With r²SCAN, we obtain for Li2AlRhO4 (space group C2/m, No. 12) a volume of the unit cell of 139.4 Å³, a number of formula units Z of 2 and a volume per atom of 8.710 Å³. With r2SCAN+rVV10, we obtain for Cu3GeTe4 (space group I-42m, No. 121) a volume of the unit cell (Z = 2) of 412.2 Å³. Calculations on CsTiO(BO3) (space group P3) with r²SCAN yield a volume of the unit cell of 108.7 Å³ and a number of atoms in the cell of 7. With OFR2, we obtain for LiAuSn (space group P63/mmc, No. 194) a volume of the unit cell of 114.0 Å³ and a number of formula units Z of 2. Calculations on Cu2AlGaTe4 (space group I-4) with LDA yield a volume of the unit cell of 423.2 Å³ and a number of formula units Z of 2. Calculations on KMgAuSe2 (space group Cmme, No. 67) with r2SCAN+rVV10 yield a volume of the unit cell of 530.2 Å³ and a number of atoms in the cell of 20. With r²SCAN, we obtain for Zr5TaN6 (space group C2/m, No. 12) a volume of the unit cell of 282.5 Å³ and a number of formula units Z of 2. With PBEsol, we obtain for Pt3Ni5Si4 (space group P3m1, No. 156) a volume of the unit cell (12 atoms) of 147.4 Å³. Calculations on Ni2InF8 (space group C2/m, No. 12) with rVV10 (remark: not the ground state; doubtful) yield a volume of the unit cell of 272.7 Å³ and a number of atoms in the cell of 22. Calculations on RbK2VO4 (space group I-42m) with r²SCAN yield a volume of the unit cell of 306.2 Å³, a number of formula units Z of 2 and a volume per atom of 19.14 Å³. Calculations on infinite-layer CaFeO2 (space group P4/mmm, No. 123) with r²SCAN yield a volume of the unit cell (Z = 1) of 47.37 Å³ and a volume per atom of 11.84 Å³. Calculations on KAgZnAs4 (space group I-4m2) with r2SCAN+rVV10 yield a volume of the unit cell of 354.8 Å³ and a number of atoms in the cell of 14.